First-principles data

Ba6AgAu2N (space group R3) by DFT-r2SCAN -> volume 39.7 Å³ per atom